Calculated properties

## YAg2Al2 in I4/mmm
DFT-r2SCAN results
width of hyperbolic range: 0.00 eV
mean interband ε2 from 800 to 2500 nm: 25

## Mg5 S1 Te4 in P3m1
r2SCAN+rVV10 results
distance to the next valence band: 0.00 eV

## amorphous Zr18.18Al18.18O63.64, P dopant on an Al site, site average
DFT-HSE06 results
remark: this method missed its lab check; a learned potential made the glass; only 3 of 6 sites gave a value
vertical level above valence band (charge +1 to +2): 0.87 eV
vertical level below conduction band (charge +1 to +2): 4.20 eV
vertical level above valence band (charge +1 to 0): 4.65 eV
vertical level below conduction band (charge +1 to 0): 0.42 eV

## Bi2CuNbO6 in P21/c
DFT-r2SCAN results
mean Bader charge (Bi): 1.94 e
mean Bader charge (Cu): 0.73 e
mean Bader charge (Nb): 2.84 e
mean Bader charge (O): -1.24 e

## CdMnO3 in R-3c, (10-14) surface
r2SCAN+U results
surface energy: 1.1 J/m²

## cubic Lu2Ti2O7 (100) covered by SiO2 (001) (I-42d)
r2SCAN+rVV10 with HSE06 band edges results
valence offset (film less substrate): 0.181 eV
conduction offset (film less substrate): 3.74 eV

## α-quartz SiO2 in P3221, Al dopant on a Si site, at the allowed chemical potentials that minimize its formation energy
r2SCAN with HSE06 band edges results
remark: further charges may be stable
formation energy with Fermi level in mid gap: 0.38 eV

## TiAs2O7 in C2/c, interstitial H
DFT-HSE06 results
transition level above valence band (+1/0): 3.91 eV
transition level below conduction band (+1/0): 0.67 eV